La4IrPt2 (C2/m) by r²SCAN => plasma frequency 3.08 eV, rms Fermi velocity 4.21 ×10⁵ m/s, resistivity times mean free path 22.4 ×10⁻¹⁶ Ω m², lowest plasma frequency 2.74 eV, highest plasma frequency 3.33 eV, resistivity times mean free path along best axis 19.1 ×10⁻¹⁶ Ω m²
Mo3CrRh4 (I4/mmm) by r²SCAN => plasma frequency 4.80 eV, rms Fermi velocity 4.84 ×10⁵ m/s, resistivity times mean free path 11.7 ×10⁻¹⁶ Ω m², lowest plasma frequency 4.36 eV, highest plasma frequency 5.01 eV, resistivity times mean free path along best axis 11.0 ×10⁻¹⁶ Ω m²
Hf2Pd5Pt (Pbam) by r²SCAN => plasma frequency 2.51 eV, rms Fermi velocity 5.94 ×10⁵ m/s, resistivity times mean free path 55.5 ×10⁻¹⁶ Ω m², lowest plasma frequency 2.46 eV, highest plasma frequency 2.54 eV, resistivity times mean free path along best axis 53.2 ×10⁻¹⁶ Ω m²
Ba2InSn6 (P-3m1) by r²SCAN => plasma frequency 4.47 eV, rms Fermi velocity 7.69 ×10⁵ m/s, resistivity times mean free path 20.2 ×10⁻¹⁶ Ω m², lowest plasma frequency 2.61 eV, highest plasma frequency 5.15 eV, resistivity times mean free path along best axis 15.6 ×10⁻¹⁶ Ω m²
CrFeSi (Cmmm) by r²SCAN => plasma frequency 2.41 eV, rms Fermi velocity 2.32 ×10⁵ m/s, resistivity times mean free path 23.9 ×10⁻¹⁶ Ω m², lowest plasma frequency 0.95 eV, highest plasma frequency 3.28 eV, resistivity times mean free path along best axis 17.2 ×10⁻¹⁶ Ω m²
La2Zn4AlGe3 (P-4m2) by r²SCAN => plasma frequency 3.87 eV, rms Fermi velocity 6.58 ×10⁵ m/s, resistivity times mean free path 23.6 ×10⁻¹⁶ Ω m², lowest plasma frequency 2.81 eV, highest plasma frequency 4.30 eV, resistivity times mean free path along best axis 20.3 ×10⁻¹⁶ Ω m²
YNiZn4 (P-6m2) by r²SCAN => plasma frequency 4.71 eV, rms Fermi velocity 5.05 ×10⁵ m/s, resistivity times mean free path 12.2 ×10⁻¹⁶ Ω m², lowest plasma frequency 4.33 eV, highest plasma frequency 5.39 eV, resistivity times mean free path along best axis 10.0 ×10⁻¹⁶ Ω m²
Y3ScAl8 (R3m) by r²SCAN => plasma frequency 3.61 eV, rms Fermi velocity 4.15 ×10⁵ m/s, resistivity times mean free path 17.4 ×10⁻¹⁶ Ω m², lowest plasma frequency 3.54 eV, highest plasma frequency 3.64 eV, resistivity times mean free path along best axis 17.0 ×10⁻¹⁶ Ω m²